DFT results

F₆Hg₂Mg (P3̄1m) by CHGNet 0.3.0 (machine-learned potential) → cell volume V 133.1 Å³, number of formula units Z 1